Calculated properties

We ran PBEsol on Co₃Al₂Ga in No. 164 and found that its cell volume is 67.82 Å³, its number of formula units Z is 1 and its volume per atom is 11.30 Å³. We ran r2SCAN on ThFe2Ge2 in I4/mmm and found that its cell volume (10 atoms) is 176.4 Å³. When aluminum antimonide is calculated with PET-OMAD-S (machine-learned potential), the cell volume (Z = 4) is 233.2 Å³ and the volume per atom is 29.15 Å³. When LiAg₂NbSe₂S₂ in No. 3 is calculated with optB88-vdW, the cell volume is 228.1 Å³ and the number of formula units Z is 1. We ran r²SCAN+rVV10 on AgScTe2 in P-4m2 and found that its cell volume is 124.6 Å³ and its number of atoms in the cell is 4. We ran MACE-MPA-0 (machine-learned potential) on SrPbTiSnSe6 in F-43m and found that its cell volume (40 atoms) is 1097 Å³. We ran PET-MAD-S 1.6+D3(BJ) (machine-learned potential) on SnGe₂S₃Se₃ in No. 157 and found that its cell volume is 200.9 Å³ and its number of formula units Z is 1. We ran PBEsol on TiMoCo₄ in No. 216 and found that its cell volume (24 atoms) is 281.0 Å³. We ran PBEsol on MnPt4Ni3 in I4/mmm and found that its cell volume is 208.4 Å³ and its number of atoms in the cell is 16. We ran PET-OMat-S (machine-learned potential) on MgCu₃S₃Te in No. 156 and found that its cell volume (Z = 2) is 332.2 Å³. When rock salt indium nitride is calculated with LDA, the cell volume (Z = 4) is 99.44 Å³. When In₃NP₂ in No. 44 is calculated with r2SCAN, the cell volume (Z = 2) is 262.7 Å³ and the volume per atom is 21.89 Å³.